First-principles data

Task: estimate the r2SCAN result for La2YO3 [P-3m1].
Answer: E_form -3.08 eV per atom

Q: What does r2SCAN+rVV10 give for Rb3Ce3PaTe8 [R-3m]?
A: The E_form is -1.52 eV per atom.

Q: What does OFR2 give for Te3Se5O18 [R3] (remark: doubtful: it includes the strain energy of another functional's geometry)?
A: The E_form is -0.65 eV per atom.

Task: estimate the r2SCAN result for Ba4SrH4(CN2)3 [R-3m].
Answer: E_form -0.82 eV per atom

Task: estimate the PBEsol result for ZnCu6Si [P-6m2].
Answer: E_form -0.10 eV per atom

Task: estimate the r2SCAN+U result for EuCoO3 perovskite.
Answer: E_form -2.23 eV per atom

Q: What does PET-OMAD-S (machine-learned potential) give for CaPdSn6 [P4/mmm]?
A: The E_form is -0.28 eV per atom.

Task: estimate the r2SCAN+rVV10 result for SbSiSe4 [P-1].
Answer: E_form -0.34 eV per atom

Q: What does r2SCAN+U give for GeV2O4F2 [Pnma]?
A: The E_form is -2.56 eV per atom.

Q: What does r2SCAN+rVV10 give for Ba3SnBr2 [Immm]?
A: The E_form is -1.64 eV per atom.

Q: What does rev-vdW-DF2 give for SiP [C2/m]?
A: The E_form is -0.15 eV per atom.
Measurements on SiP (Cmc21) find a formation enthalpy of -15 kcal/mol, or -0.325 eV/atom.

Task: estimate the revPBE result for Zr2SnC MAX phase.
Answer: E_form -0.78 eV per atom